ZnTiGeO5 (space group C2/c)
functional: HSE
formation energy per atom: -2.24 eV/atom

tetragonal SrO2 (001) on top of cubic SrTiO3 (100)
functional: r2SCAN+rVV10
W_sep: 0.60 J/m²
minimum interfacial distance: 2.46 Å
interfacial dipole energy: -0.45 eV

monoclinic La4IrCu (space group P21/m, #11)
functional: r²SCAN
ħω_p (intraband, unscreened): 2.81 eV
minimum unscreened ħω_p over polarizations: 2.37 eV
lowest plasmon frequency: 11.10 eV
LSPR quality factor −ε′/ε″ (λ = 633 nm): 0.65
opaque-surface solar absorptance α_sol: 37 %
visible light transmittance of a 10 nm film: 33 %

orthorhombic NaFeO2 (space group Pna21, #33)
functional: vdW-DF3-opt2
μ_spin(Fe): 3.19 Bohr magnetons
experimental value: ordered moment = 4.2 μB (β, for Fe, 290 K)